Mg3Cd2S2Te3 (Cm)
functional: hybrid DFT (HSE06)
theoretical smallest direct gap: 2.093 eV

LiCoO2 (Pmmn)
functional: DFT-PBEsol
density: 5.101 g/cm³
mean distance to the nearest neighbour: 1.904 Å
lattice constant a: 2.823 Å
lattice constant b: 3.819 Å
lattice constant c: 5.910 Å
mean distance from the Co site to its 4 nearest neighbours: 1.898 Å
observed: LiCoO2 (R-3m): density 5.1 g/cm³

FePd6Sn (P4/mmm)
functional: DFT (r2SCAN)
states at the Fermi level: 0.55 per eV per atom

Na4Pd3RhO8 (C2/m)
functional: DFT (r2SCAN)
mean Bader charge (Na): 0.87 e
mean Bader charge (Pd): 1.04 e
mean Bader charge (Rh): 1.59 e
mean Bader charge (O): -1.02 e

Pt3Ag2 (P-3m1), (10-11)-oriented surface, 9.4 Å thick film
functional: hybrid DFT (HSE06)
work function: 4.85 eV

AsNO (Cc)
functional: DFT-PBEsol
volume: 15.2 Å³/atom

Ge3N4 (P31c), (11-20) plane strained biaxially by +1.2%
functional: DFT-PBEsol
remark: doubtful: the cell isn't fully relaxed
energy relative to the unstrained cell: 3.698 meV/atom
mean in-plane stress, positive in tension: 3.941 GPa

β′-TiNi2Al
functional: rVV10
lowest optical phonon at the zone centre (negative if imaginary): 124.4 cm⁻¹

Ag3Cr(NH3)6(CN)6·2H2O (P-1)
functional: r2SCAN+rVV10
quadrupole coupling size (O): 8.80 MHz
highest NQR line (O): 2.40 MHz

HfNiZn (P-62m)
functional: DFT (r2SCAN)
states at Fermi level with spin-orbit coupling: 0.62 per eV per atom
cohesive energy with spin-orbit coupling: 4.46 eV/atom

AgInCr2O8·2H2O (P-1)
functional: DFT (r2SCAN)
electrons per atom (filled shells, Ag 4d): 9.8
band centre from the valence band top (filled shells, Ag 4d): -1.37 eV
electrons per atom (filled shells, In 5s): 0.5
band centre from the valence band top (filled shells, In 5s): -7.06 eV
electrons per atom (filled shells, In 5p): 0.7
band centre from the valence band top (filled shells, In 5p): -5.19 eV

Pb2ZnGe2O7 (P-421m), pressure: 9 GPa
functional: mBJ
theoretical smallest direct gap: 3.387 eV

chalcopyrite InAlAs2 (I-42d), Al vacancy
functional: hybrid DFT (HSE06)
remark: further charges may be stable
transition level above valence band (+1/-2): 0.95 eV
transition level below conduction band (+1/-2): 0.69 eV
transition level above valence band (-2/-3): 1.17 eV
transition level below conduction band (-2/-3): 0.47 eV

Ag2IrCuAl2 (F222)
functional: r2SCAN+SOC
remark: doubtful: this method may have relaxed the cell to another structure than the given one
formation energy: -0.15 eV/atom

WSTe (Pm), 2D form, 2-layer
functional: HSE06+D3
cleavage energy: 0.37 J/m2

ScNi3Al2 (P6/mmm)
functional: DFT (r2SCAN)
resistivity times mean free path along worst axis: 19.1 ×10⁻¹⁶ Ω m²